At the r2SCAN+U level, BaCaCrF7 (space group P21/c) shows a Cr–F nearest-neighbor distance of 1.89 Å, a Ca–F nearest-neighbor distance of 2.19 Å and a Ba–F nearest-neighbor distance of 2.58 Å.
According to r2SCAN+rVV10 shifted to the HSE06 gap, C16H10N4 (space group P-1) has a theoretical offset of the absorption onset above the band gap of 0.02 eV, a direct-transition absorption onset at α = 10 × 10⁴ cm⁻¹ of 3.07 eV, an optical absorption coefficient for vertical transitions at a wavelength of 589 nm of 0.00 per μm and an ideal solar cell efficiency η (thickness L = 0.5 μm, direct absorption) of 11.2 %.
At the r2SCAN-L level, Au4V (space group C2/m) shows a net magnetization of 0.00 μB/atom. Measurements on Au4V (I4/m) find a saturation moment per atom of 0.2 μB (approximate, one of several experimental values).
At the HSE06 hybrid DFT level, InO3Si (space group P-31m) shows a theoretical electronic band gap of 3.31 eV.
According to r2SCAN+U, Sr3Ni2CmO8 (space group Amm2) has a theoretical E_gap with SO coupling of 0.00 eV.
At the r2SCAN meta-GGA level, BrHORa (space group Pnma) shows an average QTAIM charge of Ra of 1.64 e, an average QTAIM charge of O of -1.35 e, an average QTAIM charge of H of 0.52 e and an average QTAIM charge of Br of -0.82 e.
According to HSEsol, the (010) Ge3SSeTe surface (space group Cm) (thickness t = 9.9 Å) has a theoretical electronic band gap of 0.91 eV.
At the r2SCAN meta-GGA level, Au2Ti (space group I4/mmm) ((110) biaxial strain, ε_∥ = +1.5%, ε_⊥ = 0) shows a density of states within about 0.2 eV of the Fermi energy of 0.471 states/eV per atom, an average electron speed at the Fermi level of 3.374 10⁵ m/s, a spin polarization around the Fermi energy of 43.85 %, a highest spin moment of any atom of 0.490 μ_B, an E_strain of 8.560 meV atom⁻¹ and an avg. in-plane stress (+ = tension) of 5.396 GPa.
At the DFT (PBEsol) level, the (010) Cd3S3TeZn surface (space group Cm) (thickness t = 4.1 Å) shows a surface formation energy of 0.25 J m-2.
According to r2SCAN meta-GGA, CrHg3O4S2 (space group P21/c) has a S 3p PDOS per atom integrated over occupied states of 4.8 and an occupied S 3p band center relative to the valence band maximum of -2.48 eV.
At the r2SCAN+rVV10 level, sodium amidoborane (NaBNH5) (space group Pbca) shows a maximum phonon frequency of 3542 cm-1, an average phonon frequency ⟨ω⟩ of 1090 cm-1, a T_D derived from the average phonon frequency of 2091 K, a width of the largest phonon bandgap of 1148 cm-1, a vibrational energy at 0 K of 202.7 meV atom⁻¹ and an isochoric specific heat capacity (298 K) of 1.62 J/g·K.
At the DFT (PBEsol) level, SbSrZn (space group C2/m) shows a lowest zone-centre optic mode frequency (negative when imaginary) of 74.89 cm-1.
According to r2SCAN meta-GGA, AgSn2 (space group I4/mcm) (remark: metallic, and in good metals electrons carry most of the heat) has an electronic thermal conductivity at room temperature from the Wiedemann–Franz law (PBEsol) of 40 W m⁻¹ K⁻¹, a Pugh's ratio B/G of 5.95, a compressional wave velocity of 3.13 km s⁻¹, a transverse wave speed c_T of 1.16 km s⁻¹, a Debye velocity of 1.32 km s⁻¹, a Debye temperature θ_D of 136 K and a glass limit of κ_lat of 0.37 W m⁻¹ K⁻¹.
According to r2SCAN meta-GGA, Ba5Cu2Ga (space group I4/mcm) has a nearest-neighbour Cu–Cu distance of 2.41 Å, a Ba–Cu nearest-neighbor distance of 3.44 Å and a Ba–Ga nearest-neighbor distance of 3.62 Å.
At the r2SCAN meta-GGA level, AlSc2Ti (space group P4/mmm) shows a density of electronic states at ε_F of 0.61 per eV per atom.
At the r2SCAN+rVV10 level, GeHgTe (space group P3m1) shows a ρ of 8.19 g cm⁻³, a decomposition energy (negative if stable) of 133 meV atom⁻¹, a cohesive energy E_c of 2.40 eV/atom and an electronic DOS g(E_F) of 0.21 per eV per atom.
According to r2SCAN meta-GGA, cesium cadmium nitrite (CsCd(NO2)3) (space group R3) (remark: signs depend on the cell's orientation) has a Pockels tensor component r33 (electronic part) of 3.06 pm/V, a Pockels tensor component r11 (electronic part) of -0.25 pm/V, a Pockels tensor component r13 (electronic part) of 0.98 pm/V, a Pockels tensor component r41 (electronic part) of 0.00 pm/V, a Pockels tensor component r51 (electronic part) of 0.98 pm/V and a Pockels tensor component r22 (electronic part) of 0.18 pm/V.
At the r2SCAN meta-GGA level, Ag2BaZn4 (space group I4/mmm) shows a principal component of the electric field gradient at the zinc site of -2.57 ×10²¹ V/m², a η of the EFG at Zn of 0.57, an absolute value of the nuclear quadrupole coupling constant of zinc of 7.59 MHz and a highest Zn NQR frequency of 2.15 MHz.
At the r2SCAN meta-GGA level, DyAl2Si2 (space group P-3m1) shows an interband contribution to ε_2 at 3 eV of 18 and an interband contribution to ε_2 at 5 eV of 12.
At the r2SCAN+rVV10 level, CsCuSe4 (space group P212121) shows an enthalpy of formation of -0.51 eV/atom.
At the HSE06 hybrid DFT level, Ge on Si's site next to Ge on Si's site in β-Si3N4 (space group P63/m) shows a binding energy for (Ge_Si–Ge_Si)⁰ from Ge_Si⁰ + Ge_Si⁰ (> 0 is attractive) of -0.05 eV and a binding energy for (Ge_Si–Ge_Si)²⁻ from Ge_Si²⁻ + Ge_Si⁰ (> 0 is attractive) of 0.11 eV.
At the r2SCAN with HSE06 band edges level, a Hf-on-Sr antisite defect in tetragonal strontium hafnate (space group I4/mcm) (remark: The perfect crystal gains by a distortion that a defect or a carrier set off in another calculation, so it is probably unstable at 0 K, and these numbers are for the undistorted form) shows a zero-phonon transition energy for hole capture by the q = +1 defect of 4.83 eV, a relaxation energy for hole capture in charge state +1 of 1.25 eV, an avg. phonon energy (h⁺ capture at q = +1) of 47 meV, a luminescence band maximum for radiative capture of a hole by the defect with charge +1 of 3.58 eV and a 300 K emission peak width (FWHM) for capture of a VBM hole by the +1 charge state of 0.67 eV.
According to r2SCAN+rVV10, B2CaH16N4 (space group C2/m) has an E above hull of 180 meV atom⁻¹, a cohesive energy E_c of 3.40 eV/atom and a ρ of 1.24 g cm⁻³.
According to r2SCAN+rVV10, C4H12N12Na2O6 (space group C2/m) has an energy separation between the two highest valence bands of 0.43 eV.
At the r2SCAN meta-GGA level, Au2Mn (space group I4/mmm) shows a mean atomic volume of 16.8 Å³/atom.
According to DFT (PBEsol), AlGaIn2P2Sb2 (space group Cm) (-1.6% equibiaxial strain in (010)) has a lowest zone-centre optic mode frequency (negative when imaginary) of 36.54 cm-1.
At the r2SCAN, against HSE06's band edges level, a H interstitial defect in lithium niobite (LiNbO2) shows an E_C − E_D of 0.86 eV, an acceptor energy level E_A measured from the top of the valence band of 1.94 eV and a min(E_T − E_V, E_C − E_T) for the deepest defect level of 0.86 eV.
According to r2SCAN+rVV10, Cl6Cs4Pb (space group R-3c) has a Pugh's ratio B/G of 1.87, a compressional wave velocity of 2.69 km s⁻¹, a transverse wave speed c_T of 1.50 km s⁻¹, a Debye velocity of 1.67 km s⁻¹, a Debye temperature θ_D of 150 K and a glass limit of κ_lat of 0.29 W m⁻¹ K⁻¹.
According to r2SCAN+rVV10, C12H15NO (space group P21) has a m_e* of 20.00 m0.
According to r2SCAN meta-GGA, Ga2Ni5Pt2 (space group C2/m) has a spin contribution to the total magnetic moment with SOC of 2.14 μB per formula unit.
At the DFT (PBEsol) level, the (010) N6ScZr5 surface (space group C2/m) (thickness t = 14.5 Å) shows a workfunction of 2.68 eV.
According to r2SCAN+D3(BJ)-ATM, Ti replacing Y (site 2 of 2) in O4Y2Zn (space group C2/m) (substitution level 1/8) has a total magnetization of the cell of 1 μ_B and a highest spin moment of any atom of 0.069 μ_B.